Computed values

Formula; Symmetry; Method; E_above_hull [meV/atom]; Atomisation energy per atom [eV per atom]; DOS at E_F [per eV per atom]; γ_bare [mJ/(mol K²)]; Mass density [g/cc]; SOC-corrected formation energy [eV per atom]
orthorhombic HfNi5; Cmmm, orthorhombic; r²SCAN; 82; 5.19; 0.98; 13.86; 10.95; -0.257
monoclinic Ca2Pt6As; C2/m, monoclinic; r²SCAN; 48; 5.34; 0.47; 9.90; 13.55; -0.731